DFT results

* Mn2Pt9Sn (P4/mmm): r2SCAN+SOC MAE/V 1.07 MJ/m³, magnetocrystalline energy 0.62 meV per magnetic atom, magnetic anisotropy field H<sub>K</sub> 4.5 T, dimensionless magnetic hardness (κ) 1.93, theoretical (BH)_max 72 kJ/m³, μ₀M_spin 0.60 T
* MoCr4 (I4/m): r2SCAN+SOC MAE/V 0.12 MJ/m³, magnetocrystalline energy 0.013 meV per magnetic atom
* Fe<sub>2</sub>Pt<sub>3</sub>Cu<sub>2</sub> (Cmmm): r2SCAN+SOC MAE/V 5.19 MJ/m³, magnetocrystalline energy 1.5 meV per magnetic atom, magnetic anisotropy field H<sub>K</sub> 15 T, dimensionless magnetic hardness (κ) 2.84, theoretical (BH)_max 161 kJ/m³, μ₀M_spin 0.90 T
* Sr<sub>3</sub>Mn<sub>2</sub>ZrO<sub>9</sub> (P-3m1): r2SCAN+SOC MAE/V -0.018 MJ/m³, magnetocrystalline energy -0.0099 meV per magnetic atom
* YFeC (Imma): r2SCAN+SOC MAE/V 1.30 MJ/m³, magnetocrystalline energy 0.39 meV per magnetic atom
* TiCr3Al2C2 (P3m1): r2SCAN+SOC MAE/V 0.16 MJ/m³, magnetocrystalline energy 0.032 meV per magnetic atom
* CoNi15Al4 (P4/mmm): r2SCAN+SOC MAE/V 0.18 MJ/m³, magnetocrystalline energy 0.040 meV per magnetic atom, dimensionless magnetic hardness (κ) 1.11, theoretical (BH)_max 36 kJ/m³, μ₀M_spin 0.43 T
* ZrMnAl2 (Cmcm): r2SCAN+SOC MAE/V 0.15 MJ/m³, magnetocrystalline energy 0.063 meV per magnetic atom, magnetic anisotropy field H<sub>K</sub> 0.76 T, dimensionless magnetic hardness (κ) 0.88, theoretical (BH)_max 48 kJ/m³, μ₀M_spin 0.49 T
* WCrCoIr (Pmmm): r2SCAN+SOC MAE/V 8.30 MJ/m³, magnetocrystalline energy 1.4 meV per magnetic atom, magnetic anisotropy field H<sub>K</sub> 99 T, dimensionless magnetic hardness (κ) 15.33, μ₀M_spin 0.21 T
* HgCr<sub>2</sub>Se<sub>3</sub>S (Imm2): r2SCAN+SOC MAE/V 0.012 MJ/m³, magnetocrystalline energy 0.0059 meV per magnetic atom, μ₀M_spin 0.46 T
* HfCoRhAl (F-43m): r2SCAN+SOC MAE/V -1.32 MJ/m³, magnetocrystalline energy -0.48 meV per magnetic atom
* RhPd<sub>2</sub>Ag (R-3m): r2SCAN+SOC MAE/V 4.32 MJ/m³, magnetocrystalline energy 1.6 meV per magnetic atom, magnetic anisotropy field H<sub>K</sub> 30 T, dimensionless magnetic hardness (κ) 6.48, theoretical (BH)_max 26 kJ/m³, μ₀M_spin 0.36 T